{"formula": "Cs2HgSnSe4", "sg": "I-42m", "xc": "r²SCAN", "magnetic moment [μB per formula unit]": 0.00}
{"formula": "Na2Sr(OH)2S·6H2O", "sg": "P4mm", "xc": "r2SCAN+rVV10", "net moment [μB/formula unit]": 0.00}
{"formula": "BaAuSi", "sg": "Immm", "xc": "r²SCAN", "magnetic moment [μB/formula unit]": 0.00}
{"formula": "BaIn2Se2", "sg": "R-3m", "xc": "rev-vdW-DF2", "magnetic moment [μB per formula unit]": 0.00}
{"formula": "NbSe2Cl2", "sg": "P-1", "xc": "r2SCAN+rVV10", "magnetic moment [μB per formula unit]": 0.00}
{"formula": "CrNbCN", "sg": "R3m", "xc": "revTPSS", "remark": "another spin order may be lower", "magnetic moment [μB per formula unit]": 1.95}
{"formula": "CH3CoNa3O7P2", "sg": "P21/m", "xc": "r2SCAN+rVV10", "net moment per formula unit [μB]": 0.00}
{"formula": "Sb5O7I", "sg": "P-62c", "xc": "r2SCAN+rVV10", "magnetic moment [μB per formula unit]": 0.00}
{"formula": "Ca3ScAlSb4", "sg": "Pnma", "xc": "r²SCAN", "total spin moment per formula unit [μB]": 0.00}
{"formula": "Mn5Ga4Al", "sg": "P4/mmm", "xc": "r²SCAN", "total magnetic moment [μB/formula unit]": 0.00}
{"formula": "C4H14Cl2CoN2O6", "sg": "P21/c", "xc": "PBEsol+SOC", "remark": "another spin order may be lower", "net moment [μB/formula unit]": 3.00}
{"formula": "SrMgAsH", "sg": "P3m1", "xc": "HSE06", "magnetic moment [μB per formula unit]": 0.00}
{"formula": "ScV2O6", "sg": "Cm", "xc": "r2SCAN+U", "remark": "the magnetic order is undecided", "net moment [μB/formula unit]": 1.00}
{"formula": "ScZr4N6", "sg": "C2/m", "xc": "r²SCAN", "total spin moment per formula unit [μB]": 0.00}
{"formula": "FeNi", "sg": "R-3m", "xc": "PBE", "total moment μ_tot [μB per formula unit]": 3.11}
{"formula": "Sr2CuO4", "sg": "I4/mmm", "xc": "r2SCAN+rVV10", "total moment μ_tot [μB per formula unit]": 0.00}
{"formula": "CoNi2ZnAl2", "sg": "P4/mmm", "xc": "r²SCAN", "net moment per formula unit [μB]": 0.00}
{"formula": "glaserite-type Rb3NaRu2O8", "xc": "r²SCAN", "total spin moment [μB per formula unit]": 0.00}
{"formula": "BaAg2Ge2", "sg": "I4/mmm", "xc": "LDA", "total magnetic moment [μB per formula unit]": 0.00}
{"formula": "CoRh2Ir", "sg": "I-4m2", "xc": "r²SCAN", "total magnetic moment [μB/formula unit]": 2.77}
{"formula": "Ba16YAg8Sc7O32", "sg": "I4/mmm", "xc": "r²SCAN", "total magnetic moment [μB/formula unit]": 0.00}
{"formula": "BaTiO2F2", "sg": "Cc", "xc": "r²SCAN", "magnetic moment [μB per formula unit]": 0.00}
{"formula": "Fr2AgInCl6", "sg": "Fm-3m", "xc": "HSEsol", "magnetic moment [μB/formula unit]": 0.00}
{"formula": "TiGe2O6", "sg": "C2/c", "xc": "HSE06", "magnetic moment [μB per formula unit]": 0.00}
{"formula": "Bi3Se2S2", "sg": "C2/m", "xc": "r²SCAN", "total magnetic moment [μB per formula unit]": 0.00}
{"formula": "PaSb", "sg": "Fm-3m", "xc": "r²SCAN", "magnetic moment [μB per formula unit]": 0.00}
{"formula": "CoIrCuAl", "sg": "I-4m2", "xc": "PBEsol", "remark": "another spin order may be lower", "magnetic moment [μB per formula unit]": 1.71}
{"formula": "KFe6Co6Ge6", "sg": "P-6", "xc": "r²SCAN", "net magnetic moment [μB/formula unit]": 26.02}
{"formula": "CsGdSe2", "sg": "R-3m", "xc": "PBE", "net magnetic moment [μB per formula unit]": 0.00}
{"formula": "PtCo2Si3", "sg": "P4/mmm", "xc": "r²SCAN", "remark": "another spin order may be lower", "total spin moment [μB/formula unit]": 1.61}
{"formula": "TiNiGa", "sg": "P-62m", "xc": "r2SCAN+rVV10", "remark": "the magnetic order is undecided", "net moment per formula unit [μB]": 0.4}
{"formula": "Mn2GaSi", "sg": "Immm", "xc": "r²SCAN", "remark": "another spin order may be lower", "magnetic moment [μB per formula unit]": 5.05}